Calculations on Pt2GaGeSe8 (space group P2/m) with r²SCAN yield a volume of the unit cell of 263.3 Å³ and a number of formula units Z of 1. Calculations on Sn2SbAs (space group R-3m) with r2SCAN+rVV10 yield a unit cell volume (hexagonal axes) of 639.6 Å³ and a number of formula units Z of 6. Calculations on AgPt17S36 (space group P-3m1) with HSE06+D3 yield a cell volume V (Z = 1) of 902.3 Å³ and a volume per atom of 16.71 Å³. Calculations on Sc2ZrAl6 (space group P6/mmm) with PET-MAD-S 1.6 (machine-learned potential) yield a unit cell volume of 162.3 Å³, a number of atoms in the cell of 9 and a volume per atom of 18.03 Å³. With r2SCAN+U+rVV10, we obtain for Hg2CoBr6 (space group C2/c) a conventional cell volume of 1106 Å³ and a number of atoms in the cell of 36. With HSE, we obtain for BeIn2SiN4 (space group I-42m) a conventional cell volume (16 atoms) of 185.3 Å³ and a volume per atom of 11.58 Å³. With SOGGA, we obtain for ZrRh2Ga (space group Fm-3m) a conventional cell volume of 242.7 Å³ and a number of formula units Z of 4. With GGA-PBEsol, we obtain for In3CdBi (space group P21/m) a volume of the conventional unit cell of 260.3 Å³ and a number of atoms in the cell of 10. With r²SCAN, we obtain for UCoNi (space group Imma) a unit cell volume of 168.8 Å³ and a number of atoms in the cell of 12. With CHGNet 0.3.0 (machine-learned potential), we obtain for LaCu4Ni (space group Cmmm) a cell volume V (Z = 2) of 184.1 Å³. Calculations on BeCd3Te4 (space group I-42m) with MS2 yield a unit cell volume (Z = 2) of 494.9 Å³. With r²SCAN, we obtain for PbCd(SeO3)2 (space group R-3) a volume of the unit cell (hexagonal axes) of 463.2 Å³ and a number of atoms in the cell of 30. With GGA-PBEsol, we obtain for Cd3Hg3S2Se4 (space group P3m1) a cell volume of 329.6 Å³ and a number of formula units Z of 1. Calculations on SrPd2Sn2 (space group I4/mmm) with GGA-PBEsol yield a unit cell volume (10 atoms) of 233.2 Å³. Calculations on AgIn2PS2 (space group I-4m2) with r2SCAN+rVV10 yield a volume of the unit cell (12 atoms) of 296.3 Å³. With GGA-PBEsol, we obtain for CsSrCO3F (space group P-6m2) a unit cell volume (7 atoms) of 120.7 Å³. Calculations on stannite Ag2CdGeSe4 (space group I-42m) with r²SCAN yield a unit-cell volume (16 atoms) of 423.2 Å³. With r2SCAN+rVV10, we obtain for Ag2HgSnTe4 (space group I-42m) a cell volume V of 470.1 Å³ and a number of atoms in the cell of 16. Calculations on δ-niobium nitride with GGA-PBEsol (remark: doubtful) yield a unit-cell volume (8 atoms) of 83.89 Å³. With r²SCAN, we obtain for RuIrBe2GaGe (space group P4mm) a volume of the conventional unit cell (Z = 1) of 72.42 Å³. Calculations on VWSe2S2 (space group P-6m2) with r2SCAN+rVV10 yield a conventional cell volume (Z = 1) of 115.0 Å³. With PET-OMAD-S+D3(BJ) (machine-learned potential), we obtain for TeSe5 (space group P1) a cell volume V of 141.3 Å³ and a number of formula units Z of 1. Calculations on ilmenite-type ZnMnO3 with r2SCAN+U yield a conventional cell volume (hexagonal axes, 30 atoms) of 293.1 Å³. With TPSS, we obtain for rocksalt aluminum antimonide a volume of the conventional unit cell (Z = 4) of 187.8 Å³ and a volume per atom of 23.47 Å³.